| formula | symmetry | system | theory | result |
|---|---|---|---|---|
| zinc-blende GaSb | F-43m | Si on Sb's site next to Zn on Ga's site | r2SCAN | lowest energy found relative to the nearest pair (charge -2, 5.09 Å apart) -0.22 eV |
| ZnO | - | defect pair of a substitutional aluminum impurity at the zinc site and a substitutional indium impurity at the zinc site | r2SCAN | lowest energy found relative to the nearest pair (charge +2, 4.56 Å apart) -0.14 eV |